Compound, Symmetry, Theory, Remark, Result
orthorhombic Cu3TeF8, C222, DFT (PBEsol), another spin order may be lower, net magnetic moment 1.00 μB/formula unit
hexagonal AsVSe4, P-6m2, DFT-LDA, another spin order may be lower, net magnetic moment 0.84 μB/formula unit
orthorhombic CaTaWC, Amm2, r2SCAN meta-GGA, -, net magnetic moment 0.03 μB per formula unit
rhombohedral La11Mn3C18, R-3, r2SCAN meta-GGA, -, magnetic moment per formula unit 0.00 μB
monoclinic VMo2PtTe8, P2/m, r2SCAN+rVV10, another spin order may be lower, magnetic moment 1.81 μB per formula unit
HfVS4, C2/m, r2SCAN meta-GGA, -, net magnetic moment 1.01 μB/formula unit
trigonal Ca5Hf2Ta2N8, P-3m1, r2SCAN+rVV10, -, magnetic moment per formula unit 0.00 μB
tetragonal NaCeGe2N4, I-4, r2SCAN meta-GGA, the magnetic order is undecided, magnetic moment 1.00 μB per formula unit
KFeAs2O7, P21/c, r2SCAN+U, -, magnetic moment 0.00 μB/formula unit
trigonal CdMn2Te3, P-3m1, r2SCAN meta-GGA, -, net moment m per formula unit 0.01 μB
TiTaO4, I-4m2, LAK, -, net moment m per formula unit 0.82 μB
tetragonal sodium zinc antimonide, P4/nmm, r2SCAN+rVV10, -, net magnetic moment 0.00 μB per formula unit
rhombohedral CaMnO2, R-3m, r2SCAN meta-GGA, -, net magnetic moment 0.00 μB per formula unit
tetragonal LiI3, P42/m, r2SCAN meta-GGA, -, magnetic moment 0.00 μB/formula unit
monoclinic KLiMn(CO3)(PO4), P21, r2SCAN+U, -, magnetic moment 0.00 μB per formula unit
orthorhombic CuAl6, Cmcm, r2SCAN meta-GGA, -, total magnetic moment per formula unit 0.00 μB
CaSn2, P-3m1, r2SCAN meta-GGA, -, total magnetic moment 0.00 μB per formula unit
hexagonal gadolinium oxysulphide, P-3m1, r2SCAN meta-GGA, other calculations of this phase find no net moment, net moment per formula unit 14.0 μB
Zr2MnB4, Immm, r2SCAN meta-GGA, another spin order may be lower, net moment per formula unit 2.61 μB
cubic Mn15RuN16, Im-3m, r2SCAN meta-GGA, -, magnetic moment 3.15 μB/formula unit
orthorhombic Ti4GeN2, Cmcm, r2SCAN meta-GGA, -, magnetic moment per formula unit 0.00 μB
K15MgIn15SnO32, Cm, r2SCANh, -, total spin moment per formula unit 0.00 μB
Zn3AlSb3, Pmn21, r2SCAN+rVV10, -, total magnetic moment per formula unit 0.00 μB
tetragonal cadmium germanium nitride, P41212, r2SCAN+rVV10, -, total spin moment 0.00 μB/formula unit
orthorhombic K2CoSe2, Ibam, r2SCAN+rVV10, -, net moment m per formula unit 0.00 μB
cubic Ca2CuAl, Fm-3m, r2SCAN+rVV10, -, magnetic moment per formula unit 0.00 μB
monoclinic Sr8V6O19, C2, r2SCAN+U, -, net magnetic moment 0.00 μB per formula unit
FeNiB, Fmmm, DFT-LDA, -, magnetic moment per formula unit 2.05 μB
CsEr2Cu3Se5, Cmcm, r2SCAN meta-GGA, 4f moments left out, net magnetic moment 0.00 μB per formula unit
triclinic Ag2MnV2O8, P1, r2SCAN+U, -, magnetic moment 0.00 μB per formula unit
trigonal NaMnPO4·3H2O, P3, r2SCAN meta-GGA, -, magnetic moment per formula unit 0.00 μB
Ir4Sn7Ge, P-43m, r2SCAN meta-GGA, -, total magnetic moment per formula unit 0.00 μB